HSE06 hybrid DFT gives Ir7Mn (I4/mmm, no. 139) (remark: doubtful: it includes the strain energy of another functional's geometry) an energy of formation of -0.13 eV per atom.
GGA-PBEsol gives BeSe2Zn (Pmn2_1, no. 31) an energy of formation of -0.72 eV per atom.